First-principles data

Crystal	Space group	Theory	B0 [GPa]
La5Sb4Te	Immm	r2SCAN+rVV10	58
SnK2O3	Pnma, no. 62	DFT (r2SCAN)	52